Calculated properties

[r2SCAN] simple cubic Sn: volume of the unit cell = 28.48 Å³, number of atoms in the cell = 1
[HSE06+D3] MoW3S12 in P4: unit cell volume = 385.8 Å³, number of formula units Z = 1
[r2SCAN] BaSrPt2Te2 in Imm2: unit cell volume (24 atoms) = 670.5 Å³
[AM05] Hg2O in Pn-3m: unit cell volume (Z = 2) = 134.5 Å³, volume per atom = 22.42 Å³
[PBE] PdCo in P-6m2: cell volume V = 26.77 Å³, number of atoms in the cell = 2
[PBEsol] TaZn8 in I4/mmm: unit cell volume (18 atoms) = 263.9 Å³
[PET-MAD-S 1.6 (machine-learned potential)] TaTiB4 in P6/mmm: cell volume = 52.86 Å³, number of formula units Z = 1
[r2SCAN+rVV10] CsNa2NbS4 in I-42m: cell volume = 461.9 Å³, number of atoms in the cell = 16
[GFN1-xTB (tight binding)] B2 AgCl: unit cell volume (2 atoms) = 37.98 Å³
[PBEsol] La2CoGe in R3m: cell volume V (hexagonal axes) = 333.0 Å³, number of atoms in the cell = 12
[PET-OMat-S (machine-learned potential)] Sb in Pm-3m: conventional cell volume (1 atom) = 29.63 Å³, volume per atom = 29.63 Å³
[r2SCAN+rVV10] RbCu2Br3 in Cmcm: conventional cell volume (Z = 4) = 650.9 Å³, volume per atom = 27.12 Å³
[optB88-vdW] cuprostibite (Cu2Sb): unit cell volume = 100.6 Å³, number of formula units Z = 2, volume per atom = 16.77 Å³
[HSE06] Pt8B3C in P4/mmm: cell volume (12 atoms) = 153.3 Å³
[PBEsol] RuPt in P4/mmm: volume of the conventional unit cell = 28.24 Å³, number of formula units Z = 1
[r2SCAN] Li2Pt2Ga3Sn in R3m: volume of the unit cell (hexagonal axes, Z = 3) = 367.0 Å³